| crystal | space group | theory | remark | net magnetic moment [μB per formula unit] |
|---|---|---|---|---|
| La2CrN3 | Immm | r2SCAN+rVV10 | - | 0.00 |
| BiEuLi | Pnma, No. 62 | r2SCAN+rVV10 | - | 7.00 |
| TiTlTe2 | P63/mmc, No. 194 | DFT-r2SCAN | the magnetic order is undecided | 1.0 |
| Pd2Pt3Fe | Pmmm, No. 47 | DFT-PBE | another spin order may be lower | 4.0 |
| AuSnO4B | Pnma, No. 62 | r2SCAN+rVV10 | - | 0.00 |
| GaRu4Mn2Ge | R-3m, No. 166 | DFT-r2SCAN | - | 0.00 |
| CuRb2F6 | I4/mmm, No. 139 | DFT-r2SCAN | the magnetic order is undecided | 1.00 |
| TaO2Cl | Cmcm | r2SCAN+rVV10 | - | 0.00 |
| Os5Ta2Ti3 | P4/mmm, No. 123 | DFT-PBE | - | 0.00 |
| Sn2HgCa3As2Se2 | P-3m1, No. 164 | r2SCAN+rVV10 | - | 0.00 |
| Sn2ZnNa2S6 | C2, No. 5 | r2SCAN+rVV10 | - | 0.00 |
| BeCdSn2P4 | I-4 | DFT-r2SCAN | - | 0.00 |
| NiYb2BaO5 | Immm, No. 71 | DFT-r2SCAN | 4f moments left out; other calculations of this phase find no net moment | 2.00 |
| Ca2BN2F | P4/nmm, No. 129 | DFT-r2SCAN | - | 0.00 |
| LaCs2Sb4O12F | R-3, No. 148 | r2SCAN+rVV10 | - | 0.00 |
| CoF3 | C2 | DFT-r2SCAN | - | 0.8 |
| LiBePO4 | Pc | DFT-r2SCAN | - | 0.00 |
| Zn2CdMg2Se5 | Imm2, No. 44 | r2SCAN+rVV10 | - | 0.00 |
| GeSb2Te4 | R3m, No. 160 | HSE06+D3 | - | 0.00 |
| Ga3Fe2N5 | Cmc21, No. 36 | DFT-r2SCAN | - | 0.00 |
| PdUGe | P-62m, No. 189 | optB86b-vdW | another spin order may be lower | 2.44 |
| NiLi4F7 | F-43m, No. 216 | DFT-r2SCAN | another spin order may be lower | 2.41 |
| PrScS3 | Pnma | r2SCAN+rVV10 | 4f moments left out | 0.00 |
| BaTeO3 | R3m, No. 160 | DFT-r2SCAN | - | 0.00 |
| Cu7Pt2Co3 | P2/m, No. 10 | DFT-HSE06 | another spin order may be lower | 6.32 |
| RhMn2Sb3 | P6322, No. 182 | DFT-r2SCAN | - | 0.00 |
| xenotime-type ScPO4 | - | r2SCAN+D4 | - | 0.00 |
| In2CdPt | Cmcm, No. 63 | DFT-r2SCAN | - | 0.00 |
| IrMgCaH5 | P4/nmm, No. 129 | DFT-r2SCAN | - | 0.00 |
| Sn2Pm2O7 | Fd-3m, No. 227 | r2SCAN+rVV10 | 4f moments left out | 0.00 |
| AgCo3Ir | R3m, No. 160 | DFT (LDA) | another spin order may be lower | 4.72 |
| PuPa3O8 | Pm-3m, No. 221 | r2SCAN+U | - | 7.00 |